GeCO4 in F-43m / DFT (r2SCAN) / unit cell volume (24 atoms): 362.6 Å³
rutile VO2 in P42/mnm / DFT (LDA) / unit cell volume (6 atoms): 55.97 Å³
BaMo3Se3 in P63/m / optPBE-vdW / unit cell volume (14 atoms): 322.2 Å³
HfMoO4(TeO3) in P1 / r²SCAN+D4 / unit cell volume (Z = 1): 173.6 Å³ / volume per atom: 17.36 Å³
Pb2InF7 in Cm / r²SCAN+rVV10 / unit cell volume (20 atoms): 296.8 Å³
HfZrSbP in R3m / DFT (PBEsol) / unit cell volume (hexagonal axes, 12 atoms): 243.9 Å³ / volume per atom: 20.32 Å³
GaAlN2 in Pmc21 / DFT (PBE) / unit cell volume: 89.53 Å³ / number of formula units Z: 2
W2Si3C5 in P3m1 / DFT (PBEsol) / unit cell volume (10 atoms): 112.8 Å³
Lu2Mo3O12 in Fmm2 / r²SCAN+D4 / unit cell volume (68 atoms): 1064 Å³
Co2Pt2Ni5 in C2/m / DFT (r2SCAN) / unit cell volume: 212.4 Å³ / number of formula units Z: 2
β-Ga2O3 in C2/m / DFT (PBEsol) / unit cell volume (20 atoms): 214.6 Å³
LaCu4Be2 in I4/mmm / DFT (r2SCAN) / unit cell volume (14 atoms): 194.5 Å³ / volume per atom: 13.89 Å³
Ag2MnSnO4 in Pc / PBE+U / unit cell volume: 259.7 Å³ / number of formula units Z: 2
In8TeSSe6 in R3m / PBE+D3(BJ) / unit cell volume (hexagonal axes, 48 atoms): 1428 Å³
KFeAuI5 in C2/c / r²SCAN+U+rVV10 / unit cell volume: 1280 Å³ / number of atoms in the cell: 32 / volume per atom: 40.00 Å³
Ca3ScCu4 in P4/mmm / DFT (PBEsol) / unit cell volume: 160.5 Å³ / number of atoms in the cell: 8